Calculated properties

Within r2SCAN meta-GGA, rubidium aluminium tungstate [P-3m1] is found to have a hole self-trapping energy of 0.44 eV and a depth of the self-trapped hole's level of 1.21 eV.